First-principles data

orthorhombic Y₅Ga₂Sn₂ (No. 64) by r2SCAN -> Y 4d projected DOS at the Fermi level (states/eV per Y atom) 0.50, Ga 4s projected DOS at the Fermi level (states/eV per Ga atom) 0.009, Ga 4p projected DOS at the Fermi level (states/eV per Ga atom) 0.34, Sn 5s projected DOS at the Fermi level (states/eV per Sn atom) 0.014, Sn 5p projected DOS at the Fermi level (states/eV per Sn atom) 0.54